DFT results

| formula | symmetry | method | result |
|---|---|---|---|
| Ta3Ir3ZnSb2 | Imm2 | DFT-r2SCAN | volume of the unit cell (Z = 2) 345.2 Å³; volume per atom 19.18 Å³ |
| TiAl | I41/amd | DFT-PBEsol | volume of the unit cell 127.6 Å³; number of atoms in the cell 8 |
| tungsten mononitride | P6_3mc | r²SCAN+SOC | volume of the unit cell 162.2 Å³; number of atoms in the cell 16 |
| Be2Hg2Se3Te | R3m | DFT-HSE06 | volume of the unit cell (hexagonal axes) 582.1 Å³; number of formula units Z 3 |
| NiSi2S5 | I2_12_12_1 | r²SCAN+rVV10 | volume of the unit cell 1304 Å³; number of formula units Z 8 |
| CuPt-ordered In2PAs | R3m | DFT-PBEsol | volume of the unit cell (hexagonal axes) 321.1 Å³; number of atoms in the cell 12 |
| ZnAt2 | C2/c | optPBE-vdW | volume of the unit cell (12 atoms) 523.0 Å³ |
| CaMgF4 | I4_1md | PBEsol+D3(BJ) | volume of the unit cell 311.3 Å³; number of formula units Z 4; volume per atom 12.97 Å³ |
| c-sodium tetrathioantimonate | - | DFT-PBEsol | volume of the unit cell (16 atoms) 359.9 Å³; volume per atom 22.49 Å³ |
| celestine (strontium sulphate) | - | AM05 | volume of the unit cell 312.2 Å³; number of atoms in the cell 24 |
| Ni8Cu6Sb5 | I-4 | DFT-r2SCAN | volume of the unit cell (Z = 2) 516.0 Å³ |
| AgScTe2 | I-42d | DFT-HSE06 | volume of the unit cell (Z = 4) 548.7 Å³ |
| HfSnO4 | Pc | DFT-r2SCAN | volume of the unit cell 140.3 Å³; number of atoms in the cell 12 |
| La2RhNiB2N2 | P-4m2 | PET-OMat-S (machine-learned potential) | volume of the unit cell 108.8 Å³; number of formula units Z 1 |
| Pt6Al2B | Fm-3m | DFT-PBEsol | volume of the unit cell 512.4 Å³; number of formula units Z 4 |
| EuAl4 | I4/mmm | PET-OMat-S (machine-learned potential) | volume of the unit cell 212.7 Å³; number of formula units Z 2 |